Ag4In (I4/m) | r2SCAN | density of states at the Fermi energy 0.27 per eV per atom
AlGa2Fe (P-421m), (101) facet, nonmagnetic calculation | r2SCAN (remark: may be polar) | E_surf 1.73 J/m^2
GaNi5P (P4/mmm), constrained to the Pd5GaP lattice | r²SCAN+rVV10 | calculated band gap 0.00 eV
Cd3SSeTe (P3m1) | PBEsol | lowest optical phonon frequency at Γ (imaginary shown as negative) 26.70 cm⁻¹ | direction-averaged lattice contribution to the thermal conductivity at 300 K 4.390 W m-1 K-1 | κ_L perpendicular to c at 300 K 4.454 W m-1 K-1 | lattice thermal conductivity parallel to c (300 K) 4.262 W m-1 K-1 | κ_l,avg (300 K, no isotope scattering) 4.449 W m-1 K-1
C20H13Br2As (P-1) | rVV10 | bulk modulus B_0 12 GPa
SrMnF6 (P-31c) | r²SCAN+U | per-atom electron population of the occupied Mn(3d) states 4.6 | manganese 3d band centre (filled states only, valence band top at zero) -3.17 eV | per-atom electron population of the occupied F(2p) states 5.6 | fluorine 2p band centre (filled states only, valence band top at zero) -1.66 eV
P63/mmc BN(0001) on Fm-3m CeO2(111) | r²SCAN+rVV10 with HSE06 band edges | valence-band offset (BN minus CeO2) 1.29 eV | conduction-band offset (BN minus CeO2) 3.33 eV
RhNi3Mg2 (R-3m) | r2SCAN | width of the hyperbolic region 0.00 eV | interband ε_2 averaged over 800–2500 nm 49
PtGe4 (P4/nbm) | r2SCAN | unscreened intraband plasma energy 5.45 eV | lowest bare plasma energy over all polarisations 5.34 eV | first (lowest) plasmon energy 17.77 eV | plasmonic quality factor −ε_1/ε_2 at 633 nm 0.21 | solar absorptance α_s (opaque) 30 % | visible transmittance T_vis at a film thickness of 10 nm 12 %
M'-type TaLuO4, constrained to the InTaO4 lattice | r2SCAN | average distance from each atom to its closest neighbor 1.954 Å | average distance from the Lu site to its 6 nearest neighbors 2.206 Å
UInBa2S6 (P21/c) | r²SCAN+rVV10 | E_above_hull 0.0 meV atom⁻¹ | cohesive energy E_c 4.97 eV/atom | mass per unit volume 5.21 g/cm^3 | formation energy per atom including spin-orbit coupling -1.818 eV/atom
AlMnCrC (P-3m1) | r2SCAN | R(450 nm) 44 % | R(550 nm) 49 % | R(633 nm) 49 % | R(650 nm) 48 %
TaScMg2O6 (R3) | r2SCAN | E_form -3.32 eV/atom
orthorhombic SiS2, mobile holes (h⁺) | r²SCAN+SOC | 600 K Seebeck coefficient when doped to 1e+18 carriers per cubic centimeter 716 μV K⁻¹ | 600 K Seebeck coefficient when doped to 1e+19 carriers per cubic centimeter 517 μV K⁻¹ | 600 K Seebeck coefficient when doped to 1e+20 carriers per cubic centimeter 320 μV K⁻¹ | 600 K Seebeck coefficient when doped to 1e+21 carriers per cubic centimeter 130 μV K⁻¹
AlScO3 (Pm-3m) | HSE06 | calculated band gap 2.85 eV
NaTbO2 (I41/amd) | r2SCAN | energy separation between the two highest valence bands 0.00 eV
GeVMoO6 (Pc) | HSE06 | calculated smallest direct band-gap energy E_g,dir 1.47 eV
C4H7LiO6 (P21/c) | r²SCAN+rVV10 | per-atom electron population of the occupied H(1s) states 0.5 | hydrogen 1s band centre (filled states only, valence band top at zero) -5.69 eV | per-atom electron population of the occupied C(2p) states 2.4 | carbon 2p band centre (filled states only, valence band top at zero) -4.61 eV | per-atom electron population of the occupied O(2p) states 4.8 | oxygen 2p band centre (filled states only, valence band top at zero) -2.76 eV
hexagonal W2N3, P substitutional on N (P_{N}) (3-fold site), 1 out of 24 | vdW-DF-C09 (remark: doubtful: it includes the strain energy of another functional's geometry) | substitutional energy 0.17 eV
AgCuNpCl6 (P-31c) | r²SCAN+U+rVV10 | per-atom electron population of the occupied Ag(4d) states 9.9 | silver 4d band centre (filled states only, valence band top at zero) -2.35 eV | per-atom electron population of the occupied Cu(3d) states 9.9 | copper 3d band centre (filled states only, valence band top at zero) -1.27 eV | per-atom electron population of the occupied Np(6d) states 2.1 | per-atom electron population of the occupied Np(5f) states 3.9
LaSr3P3 (P213), conduction electrons | r²SCAN+SOC | 600 K Seebeck coefficient when doped to 1e+18 carriers per cubic centimeter -703 μV K⁻¹ | 600 K Seebeck coefficient when doped to 1e+19 carriers per cubic centimeter -505 μV K⁻¹ | 600 K Seebeck coefficient when doped to 1e+20 carriers per cubic centimeter -312 μV K⁻¹ | 600 K Seebeck coefficient when doped to 1e+21 carriers per cubic centimeter -145 μV K⁻¹
trivanadium silicide (100) (Pm-3n)/lanthanum fluorosulfide (001) (P4/nmm) stack | r²SCAN+rVV10 | shortest distance across the interface 2.37 Å | interface dipole potential -0.37 eV
VMgLa2O6 (R-3) | r²SCAN+U shifted to the HSE06 gap | refractive index perpendicular to the c axis at 589 nm 2.24 | index of refraction along c at a wavelength of 589 nm 2.23
CoMnSrAs2 (F222) | SevenNet-0 (machine-learned potential) | E_form -0.61 eV/atom